Computed values

niobium dihydride/boron phosphide (110) by r²SCAN -> interfacial energy σ 1.16 J/m²
Na3Bi (sodium bismuthide) [P-3c1] by r2SCAN+rVV10 -> formation energy relative to the convex hull 0.0 meV per atom, cohesive energy (E_coh) 1.98 eV/atom, density 3.82 g/cm3, formation enthalpy with spin-orbit coupling -0.485 eV/atom [measured: Na3Bi (P63/mmc): density 3.7 g/cm³ (X-ray density), formation enthalpy -191 kJ/mol]